| Crystal | Space group | System | Theory | Remark | Result |
|---|---|---|---|---|---|
| In1 Y2 | P-62m, no. 189 | - | DFT-r2SCAN | - | nearest neighbours (Y–In) 3.09 Å |
| La2 O9 Si1 Ti2 | C2/m, no. 12 | - | DFT-r2SCAN | - | electronic permittivity 4.54; ionic permittivity 27.3; refractive index 2.13; birefringence 0.135; reflectance below the gap 0.131; electronic polarisability 22.6 Å³ per formula unit |
| Ge4 Hf5 | Pnma, no. 62 | temperature: 600 K | DFT-r2SCAN | metallic, and in good metals electrons carry most of the heat; the lattice part leaves out scattering by electrons, so may be too high | lattice thermal conductivity 1.8 W/(m K); isotopically pure lattice thermal conductivity 1.8 W/(m K); lattice thermal conductivity in 100 nm grains 1.4 W/(m K); lattice thermal diffusivity 0.81 mm²/s; isochoric heat capacity 2.20 MJ/(m³ K); heat capacity weighted anharmonic linewidth percent of frequency 1.7 |
| Rb3PuO4(OH)2·H2O | P2_1/c, no. 14 | - | r2SCAN+U | - | formation energy -1.82 eV/atom |
| Al2 Au4 Ca1 Sc1 | R-3m, no. 166 | - | DFT-r2SCAN | - | width of hyperbolic range 0.00 eV; mean interband ε2 from 800 to 2500 nm 35 |
| Ag2 Cr2 S6 Sb1 | C2/m, no. 12 | temperature: 300 K | DFT-r2SCAN | - | cubic forces at classical thermal displacements percent of harmonic 17; four phonon percent of heat carrying phonons scattering 18; tunnelling percent of conductivity 3 |
| Ag2 Sb1 | C2/m, no. 12 | - | DFT-r2SCAN | - | resistivity times mean free path along worst axis 22.6 ×10⁻¹⁶ Ω m² |
| LaFeAl3 | Pm-3m | - | DFT-r2SCAN | - | states at the Fermi level 0.24 per eV per atom |